With rVV10, we obtain for Nb₂RhS₆ [C2/m, No. 12] a lowest zone-center optical phonon frequency (negative if imaginary) of 82.24 cm⁻¹.
With DFT-PBEsol, we obtain for Ag₂CdS₄Zr [I4̄2m, No. 121] a lowest zone-center optical phonon frequency (negative if imaginary) of 30.27 cm⁻¹, a mean electronic dielectric constant ε∞ of 7.383 and an orientationally averaged refractive index in the long-wavelength limit of 2.717.
With DFT-r2SCAN, we obtain for OsRuFe2P8 [C2/m] (-1% uniaxial strain along [001]) a lowest zone-center optical phonon frequency (negative if imaginary) of 131.1 cm⁻¹.
With EAM (force field), we obtain for Ag₂Al₅ [C2/m, No. 12] a lowest zone-center optical phonon frequency (negative if imaginary) of 80.06 cm⁻¹.